Computed values

ScMg₂AgTe₄ (I4̄2m) was studied in DFT-r2SCAN, where its volume of the unit cell equals 543.4 Å³ and its number of formula units Z equals 2. Within DFT-r2SCAN, Nb₄ScC₄ (I4/m) is found to have a volume of the unit cell (18 atoms) of 229.1 Å³. CuCa₂LiN₂ (Pmmm) was studied in DFT-r2SCAN, where its volume of the unit cell (Z = 1) equals 91.92 Å³. Within r²SCAN+D3(BJ)-ATM+SOC, Ga₂TaTi₃C₂ (P3m1) is found to have a volume of the unit cell of 108.6 Å³ and a number of formula units Z of 1. Within r²SCAN+rVV10, GaInSe₃ (R3m) is found to have a volume of the unit cell (hexagonal axes) of 382.5 Å³, a number of formula units Z of 3 and a volume per atom of 25.50 Å³. B2 RuAl (Pm-3m) was studied in DFT (LDA), where its volume of the unit cell (2 atoms) equals 25.79 Å³ and its volume per atom equals 12.90 Å³. Mo (Im-3m) was studied in MS-PBEl, where its volume of the unit cell equals 31.23 Å³ and its number of atoms in the cell equals 2. SnZnO₃ (Amm2) was studied in PBE0+SOC, where its volume of the unit cell equals 167.1 Å³ and its number of formula units Z equals 2.